Computed values

At the PBEsol level, rhombohedral Al7P2As3Sb2 in R3m shows an elastic Debye temperature θD of 369.4 K.
According to PBEsol, monoclinic GaCuBeSe3 in Cm has an elastic Debye temperature θD of 321.6 K.
At the HSE06 level, Nb3CN2 in Amm2 shows an elastic Debye temperature θD of 701.3 K.
According to LDA, rhombohedral InCdPSe in R3m has an elastic Debye temperature θD of 240.0 K.
At the PET-OMAD-S (machine-learned potential) level, orthorhombic ordered Cs0.2Rb0.8Cl in Immm shows an elastic Debye temperature θD of 162.9 K.
According to PBEsol, hexagonal PdCu in P-6m2 has an elastic Debye temperature θD of 345.9 K.
According to SevenNet-0 (machine-learned potential), hexagonal SnInCu6 in P-6m2 (1 + 1 superlattice) has an elastic Debye temperature θD of 193.0 K.
At the PBEsol level, tetragonal In2LiAgSe4 in I-4 shows an elastic Debye temperature θD of 182.4 K.
At the r2SCAN level, monoclinic Ag4Sb in C2/m shows an elastic Debye temperature θD of 177.1 K.
According to PBEsol, ZrNbC in R3m has an elastic Debye temperature θD of 333.1 K.
At the r2SCAN level, cubic GaMn2Nb in Fm-3m shows an elastic Debye temperature θD of 370.6 K.
According to PBEsol, cubic SnCoSi in F-43m has an elastic Debye temperature θD of 319.6 K.
At the r2SCAN level, monoclinic Al5Cu4Ru in C2/m shows an elastic Debye temperature θD of 487.5 K.
According to r2SCAN, trigonal SnB2O3F2 in P31m has an elastic Debye temperature θD of 520.9 K.
At the r2SCAN level, orthorhombic ordered Hf0.75Ti0.25Au in Fmm2 shows an elastic Debye temperature θD of 215.3 K.
At the r2SCAN level, Sc2Se3 in Immm shows an elastic Debye temperature θD of 319.0 K.
According to PBEsol, orthorhombic Au2PdHf in Pmmn has an elastic Debye temperature θD of 236.7 K.
At the PET-MAD-S 1.6 (machine-learned potential) level, In5GaAs2Sb4 in Cm shows an elastic Debye temperature θD of 212.7 K.
At the LDA level, tetragonal LiCsSe in P4/nmm shows an elastic Debye temperature θD of 199.4 K.
According to PBEsol, tetragonal TiCrV2 in P4/mmm has an elastic Debye temperature θD of 344.5 K.
At the r2SCAN level, trigonal In2Ga2As3Sb in P3m1 shows an elastic Debye temperature θD of 268.4 K.
According to PBEsol, La2YGe in P4/mmm has an elastic Debye temperature θD of 239.0 K.
At the PBEsol level, tetragonal SrBaNa2Sb2 in P-4m2 shows an elastic Debye temperature θD of 171.8 K.
According to r2SCAN, monoclinic TaV2C2 in C2/c has an elastic Debye temperature θD of 561.3 K.
According to PBEsol, tetragonal Rh2SrSiGe in P4/nmm has an elastic Debye temperature θD of 323.7 K.
At the PET-OMat-S (machine-learned potential) level, Ni2CuSn in P4/mmm shows an elastic Debye temperature θD of 347.6 K.
According to HSE06, tetragonal AlCdIr2 in P4/mmm has an elastic Debye temperature θD of 354.9 K.
According to PBEsol, monoclinic ZrHfCa2Sb4 in P2/m has an elastic Debye temperature θD of 245.3 K.
At the r2SCAN level, orthorhombic Al3Sb2Se in Immm (on the lattice of Sc3Sb2Se) shows an elastic Debye temperature θD of 322.2 K.
According to HSE06, tetragonal GaBaSr2 in P4mm has an elastic Debye temperature θD of 165.1 K.
According to PBEsol, tetragonal Cu3Ti in P4/mmm has an elastic Debye temperature θD of 346.5 K.
According to PBEsol, orthorhombic B6N5P in Pmm2 has an elastic Debye temperature θD of 1627 K.